MoSb$_2$ [C2/m, No. 12], (10$\bar{1}$) slab by r²SCAN => surface energy 0.61 J/m²
Ag8Zn2In [C2/m] by r²SCAN => mean interband ε2 from 800 to 2500 nm 28
Co$_2$Fe$_3$GeMn$_6$ [Cmmm, No. 65] by PBEsol => mean distance from Fe to its 8 nearest neighbours 2.444 Å
Ag$_2$IrZn$_5$ [I4/mmm, No. 139] by r²SCAN => unscreened plasma energy of free electrons 6.25 eV, least unscreened plasma energy over polarisations 4.69 eV, lowest plasmon 12.83 eV, plasmonic quality −ε1/ε2 at 633 nm 0.57, sunlight absorbed by an opaque piece 32 %, daylight through a 10 nm film 32 %
Ag$_2$GeSe$_4$Sr [Pmn2$_1$, No. 31] by r²SCAN+rVV10 => field gradient Vzz (Ag) -4.62 ×10²¹ V/m², field gradient's asymmetry (Ag) 0.72, field gradient Vzz (Sr) -4.94 ×10²¹ V/m², field gradient's asymmetry (Sr) 0.11, quadrupole coupling size (Sr) 36.4 MHz, highest NQR line (Sr) 6.06 MHz
C$_2$Co$_2$LuY [Pmmm, No. 47], (012) slab by r²SCAN => surface energy 1.85 J/m²
Sr4LaO(BO3)3 [Cm] by HSE06 => theoretical least direct gap 5.72 eV, theoretical band gap with spin-orbit coupling 5.72 eV
arsenopyrite-type RuSbTe, at 300 K by r²SCAN => cubic forces at classical thermal displacements percent of harmonic 12, four phonon percent of heat carrying phonons scattering 3, tunnelling percent of conductivity 1